Task: estimate the r2SCAN meta-GGA result for Zn2SnSiN4 in Pc.
Answer: volume of the conventional unit cell 189.0 Å³ and number of atoms in the cell 16

Task: estimate the HSE06 hybrid DFT result for La₂AcMnPO₃Te in P4/nmm.
Answer: volume of the conventional unit cell 382.5 Å³ and number of atoms in the cell 18

Task: estimate the DFT (PBE) result for MnMoF6 in R-3.
Answer: cell volume (hexagonal axes) 382.1 Å³ and number of atoms in the cell 24

Task: estimate the SevenNet-l3i5 (machine-learned potential) result for Ba₂PtGa in R3m.
Answer: conventional cell volume (hexagonal axes, 12 atoms) 485.2 Å³

Q: What does DFT (PBEsol) give for ordered Mg₀.₂₅Zn₀.₇₅ZrRh in I4mm?
A: The unit cell volume is 391.4 Å³ and the number of atoms in the cell is 24.

Task: estimate the r2SCAN meta-GGA result for ScWB4 in Pmmm.
Answer: unit cell volume (6 atoms) 54.60 Å³

Q: What does DFT (PBEsol) give for rocksalt lead telluride in Fm3̄m?
A: The cell volume V (8 atoms) is 267.3 Å³.

Task: estimate the MACE-MPA-0 (machine-learned potential) result for TaNb₂N₃ in P3̄m1.
Answer: unit cell volume (6 atoms) 66.31 Å³

Q: What does HSE06 hybrid DFT give for LiCuF₂ in R3̄m?
A: The volume of the unit cell (hexagonal axes, 12 atoms) is 130.4 Å³.

Q: What does DFT (PBEsol) give for MnWB₄ in P2₁/m?
A: The conventional cell volume (12 atoms) is 100.8 Å³.

Task: estimate the DFT (PBE) result for spinel ZnCr2S4 in Fd-3m.
Answer: volume of the unit cell (56 atoms) 1024 Å³

Task: estimate the PET-MAD-S 1.6+D3(BJ) (machine-learned potential) result for RaTe in Fm-3m.
Answer: cell volume V 376.9 Å³ and number of formula units Z 4

Task: estimate the r2SCAN meta-GGA result for Hf₅N₄ in I4/m.
Answer: cell volume (18 atoms) 229.3 Å³

Task: estimate the r2SCAN+rVV10 result for Mg₃InTe₄ in I4̄2m.
Answer: unit-cell volume (Z = 2) 563.2 Å³ and volume per atom 35.20 Å³

Task: estimate the PET-MAD-S 1.6 (machine-learned potential) result for Al₂NP in P3m1.
Answer: unit cell volume (8 atoms) 119.2 Å³ and volume per atom 14.90 Å³

Q: What does SevenNet-0 (machine-learned potential) give for La₃NOSeS in Cm?
A: The cell volume V is 659.1 Å³ and the number of formula units Z is 4.

Q: What does rVV10 give for CrGa₂O₄ in P3̄m1?
A: The cell volume V is 84.11 Å³ and the number of formula units Z is 1.

Q: What does r2SCAN meta-GGA give for LuMg4Ga2 in Cmmm?
A: The cell volume V (14 atoms) is 295.5 Å³.

Task: estimate the r2SCAN meta-GGA result for Ca₃Ni₄Si₄ in I4̄3m.
Answer: unit cell volume (Z = 2) 365.6 Å³ and volume per atom 16.62 Å³

Task: estimate the MACE-MPA-0 (machine-learned potential) result for ordered Sc₀.₅Al₀.₅YN₂ in P2/m.
Answer: unit cell volume 99.02 Å³ and number of atoms in the cell 8

Q: What does r2SCAN meta-GGA give for TmScCr₄Si₄ in P4/mmm?
A: The conventional cell volume is 160.8 Å³ and the number of formula units Z is 1.

Task: estimate the r2SCAN meta-GGA result for In₄GaP₄Bi in Imm2.
Answer: unit-cell volume (Z = 2) 535.2 Å³

Q: What does SevenNet-l3i5 (machine-learned potential) give for SnPbMg2SeTe3 in Pm?
A: The cell volume V (Z = 1) is 270.2 Å³ and the volume per atom is 33.77 Å³.

Q: What does vdW-DF3-opt2 give for GaAl₃N₃P in Amm2?
A: The unit cell volume is 207.1 Å³, the number of atoms in the cell is 16 and the volume per atom is 12.95 Å³.